Calculated properties

rutile SnO2 in #136, N_O–Ga_Sn | DFT-HSE06 | metastable transition level above valence band (+2/+1) 1.78 eV | metastable transition level below conduction band (+2/+1) 1.07 eV | metastable transition level above valence band (+1/0) 1.97 eV | metastable transition level below conduction band (+1/0) 0.87 eV | metastable transition level above valence band (0/-1) 1.16 eV | metastable transition level below conduction band (0/-1) 1.68 eV
ZrHfO4 in #7, Y_Hf–Sc_Hf, ordered alloy phase | DFT-HSE06 | metastable transition level above valence band (0/-1) 1.09 eV | metastable transition level below conduction band (0/-1) 4.49 eV | metastable transition level above valence band (-1/-2) 0.93 eV | metastable transition level below conduction band (-1/-2) 4.65 eV
low quartz (SiO2), N_O–Ga_Si | DFT-HSE06 | metastable transition level above valence band (+2/+1) 0.85 eV | metastable transition level below conduction band (+2/+1) 6.93 eV
α-Al2O3 in R-3c, C on Al's site next to Ga on Al's site | DFT-r2SCAN (remark: C_Al–Ga_Al(-1) has rearranged away from the named sites) | metastable transition level above valence band (0/-1) 4.02 eV | metastable transition level above valence band (-1/-2) 5.44 eV